Computed values

r2SCAN with spin–orbit coupling predicts that rhombohedral antimony selenide (R-3m) (remark: The undoped crystal's own electrons and holes change the coefficient by 10 μV/K or more up to 10¹⁸ per cm³ at 300 K, up to 10¹⁹ at 600 K and up to 10²⁰ at 900 K, and the second set's often at heavier doping and lower temperature too. Those values hang on the gap, and on giving electrons and holes the same relaxation time. r2SCAN usually makes a gap too narrow. HSE06 gives these bands a gap of 0.19 eV) has an undoped Seebeck coefficient at room temperature of -42 μV/K.
HSE06 with spin–orbit coupling predicts that α-Zr2N2S has a Seebeck tensor component Saa at 900 K without doping of -326 μV/K and an intrinsic c-axis thermopower at 900 K of 278 μV/K.
r2SCAN with spin–orbit coupling gives GeSi2As3 (C2/m) (remark: The undoped crystal's own electrons and holes change the coefficient by 10 μV/K or more up to 10¹⁸ per cm³ at 900 K, and the second set's often at heavier doping and lower temperature too. Those values hang on the gap, and on giving electrons and holes the same relaxation time. r2SCAN usually makes a gap too narrow. HSE06 gives these bands a gap of 1.24 eV) an undoped Seebeck coefficient at 600 K of -145 μV/K and an undoped Seebeck coefficient at 900 K of -101 μV/K.
r2SCAN with spin–orbit coupling gives monoclinic lanthanum disulfide (remark: The undoped crystal's own electrons and holes change the coefficient by 10 μV/K or more up to 10¹⁸ per cm³ at 900 K, and the second set's often at heavier doping and lower temperature too. Those values hang on the gap, and on giving electrons and holes the same relaxation time. r2SCAN usually makes a gap too narrow. HSE06 gives these bands a gap of 1.33 eV) an undoped Seebeck coefficient at 600 K of -56 μV/K and an undoped Seebeck coefficient at 900 K of -31 μV/K.
r2SCAN with spin–orbit coupling gives AgGaSeS (I2_12_12_1) (remark: The undoped crystal's own electrons and holes change the coefficient by 10 μV/K or more up to 10¹⁸ per cm³ at 900 K, and the second set's often at heavier doping and lower temperature too. Those values hang on the gap, and on giving electrons and holes the same relaxation time. r2SCAN usually makes a gap too narrow. HSE06 gives these bands a gap of 1.83 eV) an undoped Seebeck coefficient at 900 K of -561 μV/K.
HSE06 with spin–orbit coupling gives Zr2NiRuBi2 (I-42d) a Seebeck tensor component Saa at 600 K without doping of -99 μV/K, a Seebeck tensor component Saa at 900 K without doping of -88 μV/K, an intrinsic c-axis thermopower at 600 K of 204 μV/K and an intrinsic c-axis thermopower at 900 K of 146 μV/K.
HSE06 with spin–orbit coupling gives NbSeBr3 (P2/c) an intrinsic thermopower along the most conductive direction at 900 K of -604 μV/K and an undoped Seebeck coefficient along the second-best conducting direction at 900 K of 440 μV/K.
r2SCAN with spin–orbit coupling predicts that LiBaAs (P-6m2) (remark: The undoped crystal's own electrons and holes change the coefficient by 10 μV/K or more up to 10¹⁸ per cm³ at 900 K, and the second set's often at heavier doping and lower temperature too. Those values hang on the gap, and on giving electrons and holes the same relaxation time. r2SCAN usually makes a gap too narrow. HSE06 gives these bands a gap of 1.20 eV) has a Seebeck tensor component Saa at 600 K without doping of -265 μV/K, a Seebeck tensor component Saa at 900 K without doping of -111 μV/K, an intrinsic c-axis thermopower at 600 K of -55 μV/K and an intrinsic c-axis thermopower at 900 K of 43 μV/K.
r2SCAN with spin–orbit coupling gives KAuO2 (potassium aurate) (Pmmm) an undoped Seebeck coefficient at 900 K of -384 μV/K.
HSE06 with spin–orbit coupling predicts that Mg2Ir5SiB2 (P4/mbm) has a Seebeck tensor component Saa at room temperature without doping of 1 μV/K, a Seebeck tensor component Saa at 600 K without doping of 3 μV/K, an intrinsic c-axis thermopower at room temperature of 6 μV/K, an intrinsic c-axis thermopower at 600 K of 11 μV/K and an intrinsic c-axis thermopower at 900 K of 15 μV/K.
r2SCAN with spin–orbit coupling predicts that Ag2SeO4 (silver selenate) (Fddd) (remark: The undoped crystal's own electrons and holes change the coefficient by 10 μV/K or more up to 10¹⁸ per cm³ at 600 K and up to 10¹⁹ at 900 K, and the second set's often at heavier doping and lower temperature too. Those values, of which some even have their sign reversed, hang on the gap, and on giving electrons and holes the same relaxation time. r2SCAN usually makes a gap too narrow. HSE06 gives these bands a gap of 2.16 eV) has an undoped Seebeck coefficient at 600 K of -626 μV/K and an undoped Seebeck coefficient at 900 K of -431 μV/K.
r2SCAN with spin–orbit coupling predicts that Ag2CdSiTe3Se (Cm) (remark: The undoped crystal's own electrons and holes change the coefficient by 10 μV/K or more up to 10¹⁸ per cm³ at 600 K and up to 10¹⁹ at 900 K, and the second set's often at heavier doping and lower temperature too. Those values hang on the gap, and on giving electrons and holes the same relaxation time. r2SCAN usually makes a gap too narrow. HSE06 gives these bands a gap of 1.01 eV) has an intrinsic thermopower along the most conductive direction at room temperature of -275 μV/K, an intrinsic thermopower along the most conductive direction at 600 K of -172 μV/K, an intrinsic thermopower along the most conductive direction at 900 K of -125 μV/K, an undoped Seebeck coefficient along the second-best conducting direction at room temperature of -870 μV/K, an undoped Seebeck coefficient along the second-best conducting direction at 600 K of -458 μV/K and an undoped Seebeck coefficient along the second-best conducting direction at 900 K of -318 μV/K.
r2SCAN with spin–orbit coupling predicts that Ba2CaGa2P4 (C2/m) (remark: The undoped crystal's own electrons and holes change the coefficient by 10 μV/K or more up to 10¹⁹ per cm³ at 600 K and up to 10²⁰ at 900 K, and the second set's often at heavier doping and lower temperature too. Those values, of which some even have their sign reversed, hang on the gap, and on giving electrons and holes the same relaxation time. r2SCAN usually makes a gap too narrow. HSE06 gives these bands a gap of 0.86 eV) has an intrinsic S at room temperature along the principal axis with the smallest σ of -209 μV/K, an intrinsic S at T = 600 K along the principal axis with the smallest σ of -132 μV/K and an intrinsic S at T = 900 K along the principal axis with the smallest σ of -84 μV/K.
r2SCAN with spin–orbit coupling predicts that β′-As2Te3 (P21/m) (remark: The undoped crystal's own electrons and holes change the coefficient by 10 μV/K or more up to 10¹⁹ per cm³ at 600 K and up to 10²⁰ at 900 K, and the second set's often at heavier doping and lower temperature too. Those values, of which some even have their sign reversed, hang on the gap, and on giving electrons and holes the same relaxation time. r2SCAN usually makes a gap too narrow. In the DFT code and without spin-orbit coupling, HSE06 gives these bands a gap of 0.62 eV) has an intrinsic S at room temperature along the principal axis with the smallest σ of 147 μV/K, an intrinsic S at T = 600 K along the principal axis with the smallest σ of 111 μV/K and an intrinsic S at T = 900 K along the principal axis with the smallest σ of 81 μV/K.
r2SCAN with spin–orbit coupling predicts that LaTeCl (P4/nmm) (remark: The undoped crystal's own electrons and holes change the coefficient by 10 μV/K or more up to 10¹⁹ per cm³ at 900 K, and the second set's often at heavier doping and lower temperature too. Those values hang on the gap, and on giving electrons and holes the same relaxation time. r2SCAN usually makes a gap too narrow. HSE06 gives these bands a gap of 0.89 eV) has an undoped Seebeck coefficient at 600 K of -168 μV/K and an undoped Seebeck coefficient at 900 K of -129 μV/K.
r2SCAN with spin–orbit coupling predicts that LaAuSb2 (P4/nmm) (remark: The undoped crystal's own electrons and holes change the coefficient by 10 μV/K or more up to 10²¹ per cm³ at 300 K, up to 10²¹ at 600 K and up to 10²¹ at 900 K, and the second set's often at heavier doping and lower temperature too. Those values, of which some even have their sign reversed, hang on the overlap, and on giving electrons and holes the same relaxation time. r2SCAN can close a real gap. HSE06 gives these bands no gap) has a Seebeck tensor component Saa at 900 K without doping of -30 μV/K, an intrinsic c-axis thermopower at room temperature of 21 μV/K, an intrinsic c-axis thermopower at 600 K of 48 μV/K and an intrinsic c-axis thermopower at 900 K of 68 μV/K.